Calculations on intermetallic LaZr<sub>2</sub>Cu in P4mm with r²SCAN yield an E<sub>hull</sub> of 80 meV atom⁻¹, a cohesive energy E<sub>c</sub> of 4.82 eV/atom, a N(E<sub>F</sub>) of 0.70 per eV per atom, a Sommerfeld parameter γ from the bare DOS at E<sub>F</sub> of 6.60 mJ/(mol K²) and a calculated density of 6.78 g/cm³.
With r²SCAN, we obtain for LiMg2Ir in Fm-3m an E<sub>hull</sub> of 0.0 meV atom⁻¹, a cohesive energy E<sub>c</sub> of 3.38 eV/atom, a N(E<sub>F</sub>) of 0.31 per eV per atom, a Sommerfeld parameter γ from the bare DOS at E<sub>F</sub> of 2.88 mJ/(mol K²), a calculated density of 6.54 g/cm³ and a ΔE<sub>f</sub> with SOC of -0.333 eV/atom.
With r²SCAN, we obtain for intermetallic FeNi<sub>3</sub>Rh<sub>2</sub> in C2/m an E<sub>hull</sub> of 65 meV atom⁻¹, a cohesive energy E<sub>c</sub> of 4.94 eV/atom, a N(E<sub>F</sub>) of 0.81 per eV per atom, a Sommerfeld parameter γ from the bare DOS at E<sub>F</sub> of 11.52 mJ/(mol K²) and a calculated density of 9.97 g/cm³.
Calculations on intermetallic Ni<sub>6</sub>GaSn in P-6m2 with r²SCAN yield an E<sub>hull</sub> of 30 meV atom⁻¹, a cohesive energy E<sub>c</sub> of 4.43 eV/atom, a N(E<sub>F</sub>) of 0.59 per eV per atom, a Sommerfeld parameter γ from the bare DOS at E<sub>F</sub> of 11.04 mJ/(mol K²), a calculated density of 9.47 g/cm³ and a ΔE<sub>f</sub> with SOC of -0.176 eV/atom.
Calculations on intermetallic HfCo<sub>4</sub>Ru in F-43m with r²SCAN yield an E<sub>hull</sub> of 102 meV atom⁻¹, a cohesive energy E<sub>c</sub> of 5.45 eV/atom, a N(E<sub>F</sub>) of 0.98 per eV per atom, a Sommerfeld parameter γ from the bare DOS at E<sub>F</sub> of 13.80 mJ/(mol K²), a calculated density of 11.16 g/cm³ and a ΔE<sub>f</sub> with SOC of -0.189 eV/atom.
Calculations on cesium gold iodide (Cs<sub>8</sub>Au<sub>5</sub>I) in I-4 with r²SCAN yield an E<sub>hull</sub> of 26 meV atom⁻¹, a cohesive energy E<sub>c</sub> of 2.20 eV/atom, a N(E<sub>F</sub>) of 0.84 per eV per atom, a Sommerfeld parameter γ from the bare DOS at E<sub>F</sub> of 27.7 mJ/(mol K²), a calculated density of 5.52 g/cm³ and a ΔE<sub>f</sub> with SOC of -0.461 eV/atom.
With r²SCAN, we obtain for intermetallic ZrGa<sub>2</sub>Al in P4/mmm an E<sub>hull</sub> of 75 meV atom⁻¹, a cohesive energy E<sub>c</sub> of 4.22 eV/atom, a N(E<sub>F</sub>) of 0.40 per eV per atom, a Sommerfeld parameter γ from the bare DOS at E<sub>F</sub> of 3.80 mJ/(mol K²) and a calculated density of 6.29 g/cm³.
Calculations on intermetallic LaPdCuGa<sub>2</sub> in I-4m2 with r²SCAN yield an E<sub>hull</sub> of 46 meV atom⁻¹, a cohesive energy E<sub>c</sub> of 4.16 eV/atom, a N(E<sub>F</sub>) of 0.85 per eV per atom, a Sommerfeld parameter γ from the bare DOS at E<sub>F</sub> of 10.05 mJ/(mol K²) and a calculated density of 7.78 g/cm³.
Calculations on intermetallic Pt<sub>9</sub>In<sub>2</sub>Al in P4/mmm with r²SCAN yield an E<sub>hull</sub> of 7 meV atom⁻¹, a cohesive energy E<sub>c</sub> of 5.49 eV/atom, a N(E<sub>F</sub>) of 0.71 per eV per atom, a Sommerfeld parameter γ from the bare DOS at E<sub>F</sub> of 19.9 mJ/(mol K²), a calculated density of 17.75 g/cm³ and a ΔE<sub>f</sub> with SOC of -0.495 eV/atom.
Calculations on rubidium europium sulfide (RbEuS<sub>2</sub>) in R-3m with r²SCAN+rVV10 yield an E<sub>hull</sub> of 28 meV atom⁻¹, a cohesive energy E<sub>c</sub> of 4.20 eV/atom, a N(E<sub>F</sub>) of 0.66 per eV per atom, a Sommerfeld parameter γ from the bare DOS at E<sub>F</sub> of 6.20 mJ/(mol K²) and a calculated density of 4.39 g/cm³.
With r²SCAN, we obtain for intermetallic Y<sub>3</sub>Mg<sub>2</sub>Pd<sub>2</sub> in Cmmm an E<sub>hull</sub> of 60 meV atom⁻¹, a cohesive energy E<sub>c</sub> of 3.96 eV/atom, a N(E<sub>F</sub>) of 0.58 per eV per atom, a Sommerfeld parameter γ from the bare DOS at E<sub>F</sub> of 9.59 mJ/(mol K²) and a calculated density of 5.12 g/cm³.
Calculations on silver zinc antimonide (Ag<sub>6</sub>ZnSb) in P-1 with r²SCAN yield an E<sub>hull</sub> of 105 meV atom⁻¹, a cohesive energy E<sub>c</sub> of 2.57 eV/atom, a N(E<sub>F</sub>) of 0.25 per eV per atom, a Sommerfeld parameter γ from the bare DOS at E<sub>F</sub> of 4.80 mJ/(mol K²), a calculated density of 9.22 g/cm³ and a ΔE<sub>f</sub> with SOC of 0.081 eV/atom.
With r²SCAN, we obtain for intermetallic Y<sub>3</sub>ScZn<sub>2</sub> in P4/mmm an E<sub>hull</sub> of 46 meV atom⁻¹, a cohesive energy E<sub>c</sub> of 3.45 eV/atom, a N(E<sub>F</sub>) of 0.83 per eV per atom, a Sommerfeld parameter γ from the bare DOS at E<sub>F</sub> of 11.70 mJ/(mol K²) and a calculated density of 4.89 g/cm³.
Calculations on intermetallic HfRhGa<sub>4</sub> in Cmcm with r²SCAN yield an E<sub>hull</sub> of 103 meV atom⁻¹, a cohesive energy E<sub>c</sub> of 4.30 eV/atom, a N(E<sub>F</sub>) of 0.28 per eV per atom, a Sommerfeld parameter γ from the bare DOS at E<sub>F</sub> of 3.96 mJ/(mol K²), a calculated density of 9.41 g/cm³ and a ΔE<sub>f</sub> with SOC of -0.440 eV/atom.
With r²SCAN, we obtain for intermetallic ScMg<sub>2</sub>Pd in F-43m an E<sub>hull</sub> of 76 meV atom⁻¹, a cohesive energy E<sub>c</sub> of 3.28 eV/atom, a N(E<sub>F</sub>) of 0.74 per eV per atom, a Sommerfeld parameter γ from the bare DOS at E<sub>F</sub> of 7.00 mJ/(mol K²) and a calculated density of 4.42 g/cm³.
Calculations on cesium sodium scandium fluoride (Cs<sub>3</sub>Na<sub>2</sub>ScF<sub>9</sub>) in P-3m1 with r²SCAN yield an E<sub>hull</sub> of 34 meV atom⁻¹, a cohesive energy E<sub>c</sub> of 4.24 eV/atom, a N(E<sub>F</sub>) of 0.35 per eV per atom, a Sommerfeld parameter γ from the bare DOS at E<sub>F</sub> of 12.4 mJ/(mol K²) and a calculated density of 4.20 g/cm³.
With r²SCAN, we obtain for cesium copper actinium fluoride (Cs<sub>2</sub>Cu<sub>3</sub>AcF<sub>12</sub>) in R-3m an E<sub>hull</sub> of 28 meV atom⁻¹, a cohesive energy E<sub>c</sub> of 4.22 eV/atom, a N(E<sub>F</sub>) of 0.04 per eV per atom, a Sommerfeld parameter γ from the bare DOS at E<sub>F</sub> of 1.6 mJ/(mol K²), a calculated density of 5.29 g/cm³ and a ΔE<sub>f</sub> with SOC of -2.711 eV/atom.
Calculations on MgNi3Zn2 in P4/mmm with r²SCAN yield an E<sub>hull</sub> of 36 meV atom⁻¹, a cohesive energy E<sub>c</sub> of 3.30 eV/atom, a N(E<sub>F</sub>) of 0.29 per eV per atom, a Sommerfeld parameter γ from the bare DOS at E<sub>F</sub> of 4.02 mJ/(mol K²) and a calculated density of 7.48 g/cm³.
Calculations on intermetallic MgRh<sub>4</sub>Ga<sub>3</sub> in R-3m with r²SCAN yield an E<sub>hull</sub> of 0.0 meV atom⁻¹, a cohesive energy E<sub>c</sub> of 4.78 eV/atom, a N(E<sub>F</sub>) of 0.19 per eV per atom, a Sommerfeld parameter γ from the bare DOS at E<sub>F</sub> of 3.52 mJ/(mol K²) and a calculated density of 9.79 g/cm³.
Calculations on palladium antimonide (PdSb<sub>3</sub>) in Im-3 with r²SCAN+rVV10 yield an E<sub>hull</sub> of 35 meV atom⁻¹, a cohesive energy E<sub>c</sub> of 3.44 eV/atom, a N(E<sub>F</sub>) of 0.54 per eV per atom, a Sommerfeld parameter γ from the bare DOS at E<sub>F</sub> of 5.08 mJ/(mol K²), a calculated density of 7.40 g/cm³ and a ΔE<sub>f</sub> with SOC of -0.225 eV/atom.
With r²SCAN, we obtain for Sc6Ni2Sb in Immm an E<sub>hull</sub> of 50 meV atom⁻¹, a cohesive energy E<sub>c</sub> of 4.48 eV/atom, a N(E<sub>F</sub>) of 0.76 per eV per atom, a Sommerfeld parameter γ from the bare DOS at E<sub>F</sub> of 16.02 mJ/(mol K²), a calculated density of 4.56 g/cm³ and a ΔE<sub>f</sub> with SOC of -0.478 eV/atom.
With r²SCAN, we obtain for intermetallic MgNb<sub>2</sub>Co<sub>2</sub> in P4/mbm an E<sub>hull</sub> of 94 meV atom⁻¹, a cohesive energy E<sub>c</sub> of 4.81 eV/atom, a N(E<sub>F</sub>) of 0.47 per eV per atom, a Sommerfeld parameter γ from the bare DOS at E<sub>F</sub> of 5.50 mJ/(mol K²) and a calculated density of 7.17 g/cm³.
Calculations on intermetallic Y<sub>2</sub>Pd<sub>4</sub>AlSn<sub>3</sub> in P-4m2 with r²SCAN yield an E<sub>hull</sub> of 90 meV atom⁻¹, a cohesive energy E<sub>c</sub> of 4.59 eV/atom, a N(E<sub>F</sub>) of 0.47 per eV per atom, a Sommerfeld parameter γ from the bare DOS at E<sub>F</sub> of 11.0 mJ/(mol K²), a calculated density of 7.89 g/cm³ and a ΔE<sub>f</sub> with SOC of -0.786 eV/atom.
Calculations on quadruple perovskite Mn<sub>4</sub>Cu<sub>3</sub>YO<sub>12</sub> with r²SCAN+U yield an E<sub>hull</sub> of 11 meV atom⁻¹, a N(E<sub>F</sub>) of 0.17 per eV per atom, a Sommerfeld parameter γ from the bare DOS at E<sub>F</sub> of 8.0 mJ/(mol K²) and a calculated density of 6.01 g/cm³.